Simulation summary

| crystal | space group | case | method | remark | result |
|---|---|---|---|---|---|
| Be4Na10Si4O17 | No. 215 | - | r2SCAN | - | C11 135 GPa; C12 46.1 GPa; C44 36.1 GPa |
| VPd3 in contact with β-Ga2O3(-201) | - | - | r2SCAN | - | interfacial energy 1.18 J/m² |
| BaRbSb | No. 194 | - | AM05 | - | mean atomic volume 40.8 Å^3/atom |
| Ba3SrFe2Se9 | P3m1 | at 1.5 GPa | r2SCAN | not the ground state | cell parameter a 6.766 Å; c lattice constant 10.78 Å; density 5.135 g cm⁻³; mean distance to the closest neighbouring atom 2.660 Å; shortest Ba nearest-neighbour distance 3.283 Å; maximum distance from Ba to its first-shell neighbors 3.668 Å |
| SrCs2H2Cl2 | No. 139 | - | r2SCAN+rVV10 | - | n-type DOS effective mass 2.3 mₑ; conduction band effective density of states N_c at 300 K 8.6e+19 per cm³; energy offset of the second conduction band from the first 0.34 eV; hole effective mass 2.4 mₑ; m*_DOS,h 13 mₑ; N_V (300 K) 1.1e+21 per cm³ |
| wurtzite ZnO | P63mc | - | r2SCAN | signs depend on the cell's orientation | frequency-doubling coefficient d33 -23.2 pm/V; frequency-doubling coefficient d31 9.32 pm/V |
| RbGa3(SeO3)2F6 | P63mc | - | r2SCAN shifted to the HSE06 gap | - | refractive index extrapolated to infinite wavelength 1.62; high-frequency dielectric constant 2.62; index of refraction at 589 nm 1.64; optical anisotropy Δn in the long-wavelength limit 0.072; Δn at 589 nm 0.077; Abbe's number 53 |
| Sn3Ag4Sr2Sb | No. 115 | - | r2SCAN | - | density of states at the Fermi level with spin-orbit coupling 0.38 per eV per atom |
| ordered K2Si0.5Ge0.5P2 | No. 23 | - | PBEsol | - | heat of formation -0.44 eV per atom |
| NbTiN2 | No. 123 | - | r2SCAN | - | heat of formation -1.52 eV per atom |
| Ti2HgPbO6 | No. 137 | - | r2SCAN+rVV10 | - | calculated smallest valence-to-conduction band separation at the same k-point 1.27 eV |
| ReK2I6 | No. 14 | - | r2SCAN+rVV10 | - | average frequency weighted by the K partial VDOS 90 cm⁻¹; average frequency weighted by the Re partial VDOS 113 cm⁻¹; average frequency weighted by the I partial VDOS 80 cm⁻¹ |
| GaNbTa | No. 107 | - | PET-OMat-S (machine-learned potential) | - | mean atomic volume 17.4 Å^3/atom |
| TiCu3S4 | No. 215 | - | r2SCAN | - | K 39.3 GPa |
| tetragonal CuAlSe2(101)/hexagonal BaAgSb(10-10) heterojunction | - | - | r2SCAN+rVV10 with HSE06 band edges | - | VBO (CuAlSe2 relative to BaAgSb) -1.88 eV; CBO (CuAlSe2 relative to BaAgSb) 0.08 eV |
| double perovskite Sc2MnNiO6 | - | - | r2SCAN | - | mean atomic volume 9.8 Å^3/atom |
| HfS | P63/mmc | on the lattice of TiS | HSE06 | - | lowest optical phonon frequency at Γ (imaginary shown as negative) 171.6 cm⁻¹ |
| Mn(HSO4)2·H2O | No. 14 | - | r2SCAN+U+rVV10 | - | ΔE_hull 0.0 meV per atom; density 2.74 g cm⁻³ |
| Hf3InO | Cmcm | - | MACE-MPA-0 (machine-learned potential) | - | heat of formation -1.13 eV per atom |
| anhydrite (CaSO4) | - | -0.8% uniaxial strain along [100] | r2SCAN | - | E_strained − E_unstrained 0.336 meV per atom; uniaxial tensile stress (negative in compression) -1.071 GPa |
| CuBa3 | No. 63 | - | r2SCAN+rVV10 | - | mean net atomic charge of Ba from Bader analysis 0.57 e; mean net atomic charge of Cu from Bader analysis -1.72 e |
| Ga8RhO12F3 | P-3 | - | r2SCAN+rVV10 | - | heat of formation -2.10 eV per atom |
| SnCdO2 | No. 122 | on the lattice of CdZnO2 | r2SCAN | - | lowest optical phonon frequency at Γ (imaginary shown as negative) -234.4 cm⁻¹ |
| non-crystalline zinc tin indium oxide (Sn/(Zn+Sn+In) = 0.22, In/(Zn+Sn+In) = 0.15) | - | - | r2SCAN+rVV10 | a learned potential made the glass | amorphous limit of thermal conductivity (Cahill–Pohl) at 300 K 0.95 W/(m·K); glass-limit thermal conductivity from Cahill's formula for T ≫ Θ_D 1.1 W/(m·K); v_L 5.20 km s⁻¹; transverse sound velocity 2.58 km s⁻¹ |
| GaN | - | Fe on the Ga site next to C on the Ga site (FeGa–CGa) | HSE06 | - | E_bind (positive if bound) for Fermi energy at the valence band edge 0.24 eV; E_bind (positive if bound) for Fermi energy at mid-gap 0.09 eV; E_bind (positive if bound) for Fermi energy at the conduction band edge 0.81 eV; E_bind (positive if bound) for neutral defects 1.26 eV |
| ordered AgCd0.5Zn1.5GaS4 | No. 1 | Ga vacancy (VGa), site 1a at 0.49 0.34 1.0, in the growth that favours it most | r2SCAN with HSE06 band edges | - | defect formation energy ΔH_D,q (q = +3, E_F = E_V) 1.34 eV; defect formation energy ΔH_D,q (q = +2, E_F = E_V) 1.29 eV; defect formation energy ΔH_D,q (q = +1, E_F = E_V) 1.65 eV; defect formation energy ΔH_D,q (q = 0, E_F = E_V) 2.56 eV; defect formation energy ΔH_D,q (q = -1, E_F = E_V) 3.62 eV; defect formation energy ΔH_D,q (q = -2, E_F = E_V) 5.33 eV |
| Ga3Co2Sr3 | No. 12 | - | r2SCAN | - | resistivity–mean free path product along the worst axis 37.5 ×10⁻¹⁶ Ω m² |
| TlNdS2 | R-3m | holes | r2SCAN + spin-orbit coupling | - | maximum PF/τ at 300 K 2.6 ×10¹⁰ W/(m K² s); maximum PF/τ at 600 K 7.3 ×10¹⁰ W/(m K² s); maximum PF/τ at 900 K 21 ×10¹⁰ W/(m K² s) |
| Au3K5Cs2 | No. 36 | - | r2SCAN+rVV10 | - | magnetic moment 0.00 Bohr magnetons per atom |
| SiC(110) (F-43m) on top of α-Mg3Sb2(0001) | - | - | r2SCAN+rVV10 | - | interface separation energy 1.64 J/m²; closest atomic contact across the interface 2.11 Å; interface dipole potential 2.35 eV |
| Sr4AlGe3 | Pmm2 | - | r2SCAN | - | EFG V_zz (Al) -0.66 ×10²¹ V/m²; quadrupole asymmetry parameter for aluminum 0.83; magnitude of the Al quadrupole coupling constant 2.35 MHz; highest Al NQR frequency 0.640 MHz |
| alpha-AuTi | - | - | PBEsol+DMFT | - | largest lasting magnetic moment of any d shell in the paramagnetic regime 0.081 Bohr magnetons; largest unscreened (instantaneous) d-shell local moment 1.659 Bohr magnetons; QP mass enhancement 1.154 |